DFT results

- orthorhombic As$_5$Ni$_3$ (space group #36): DFT (r2SCAN) cell volume V 505.9 Å³, number of atoms in the cell 32
- rhombohedral Lu$_2$STe (space group #166): optB88-vdW unit cell volume (hexagonal axes) 279.7 Å³, number of formula units Z 3
- CsRb2K3TeS2Se3 (space group P1): DFT-LDA unit cell volume (12 atoms) 407.1 Å³
- cubic cobalt ferrite (CoFe$_2$O$_4$) (space group #227): MACE-MPA-0 (machine-learned potential) unit cell volume 635.9 Å³, number of formula units Z 8, volume per atom 11.35 Å³
- orthorhombic ordered In$_{0.75}$Ga$_{0.25}$S (space group #63): hybrid DFT (HSE06) unit-cell volume 861.4 Å³, number of atoms in the cell 32
- monoclinic PSb$_3$Si$_2$Zn$_2$ (space group #5): MACE-MPA-0 (machine-learned potential) volume of the conventional unit cell 410.8 Å³, number of formula units Z 2, volume per atom 25.67 Å³
- trigonal AsGaGe$_2$Si$_2$ (space group #156): DFT (r2SCAN) unit cell volume 130.7 Å³, number of formula units Z 1
- monoclinic FeGaMn$_4$ (space group #12): DFT (r2SCAN) (remark: doubtful) volume of the unit cell (Z = 2) 159.5 Å³
- cubic manganese hexafluorozirconate: PET-OMat-S (machine-learned potential) unit-cell volume 576.6 Å³, number of atoms in the cell 32
- monoclinic Cl$_2$Cs$_2$I$_4$Pu (space group #12): r²SCAN+rVV10 cell volume V 734.6 Å³, number of atoms in the cell 18
- rock salt manganese(II) oxide: hybrid DFT (HSE06) unit cell volume 86.80 Å³, number of formula units Z 4
- tetragonal aluminium phosphate (AlPO$_4$) (space group #82): DFT (r2SCAN) unit-cell volume (12 atoms) 184.9 Å³